Calculated properties

According to optB88-vdW, Mg2Au3Bi in P4/mmm has a computed band gap Eg of 0.00 eV.

According to HSE, Cs4Mg3Cd3Te8 in I222 has a computed band gap Eg of 2.92 eV.

According to B3LYP, Na2CdSnS4 in C2 (on the r2SCAN+rVV10 structure) has a computed band gap Eg of 3.24 eV.

According to GGA-PBEsol, LaYbSe2S in Cmc2_1 (uniaxial [010] strain of +1.5%) (remark: 4f levels left out) has a computed band gap Eg of 0.43 eV.

At the HSE level, Ca3SbAs in Pmmn shows a computed band gap Eg of 1.24 eV.

According to B1WC, GeCu2O4 in C2/c (+2.4% uniaxial strain along [100]) has a computed band gap Eg of 2.41 eV.

When Ni3Al (Cu3Au type, Pm-3m) is measured, the band gap is 0 eV (a metal, no gap). At the HSE level, D022-type Ni3Al shows a computed band gap Eg of 0.00 eV.

At the HSE level, ordered Ba0.5Sr0.5Ag2 in Immm shows a computed band gap Eg of 0.00 eV.

At the HSE level, ordered In0.2Al0.8As in P2_1 shows a computed band gap Eg of 2.25 eV.

According to PBEsol+SOC, MoAlO4 in Cmmm (cell parameters taken from MoInO4) (remark: doubtful: the gap is so narrow that the bands may be crossed or inverted) has a computed band gap Eg of 0.13 eV.

At the TASK level, CsRbZnS in F-43m shows a computed band gap Eg of 2.82 eV.

According to HSE, Sr3Pb2O7 in I4/mmm has a computed band gap Eg of 1.43 eV.